Calculated properties

Formula; Space group; Method; Result; experiment
NaSbF6; Fm-3m, No. 225; r²SCAN; "distance to the convex hull 7 meV/atom; E_coh per atom 3.84 eV per atom; crystal density 2.99 g/cm³; SOC-corrected formation energy -2.718 eV per atom"; formation enthalpy -2060 kJ/mol (298 K)
Pd4Pt15Ag; P4/mmm, No. 123; r²SCAN; "CIELAB lightness L* 90; redness (a*) 0.00; b* (CIELAB color) 4; CIELAB chroma C* 4"; -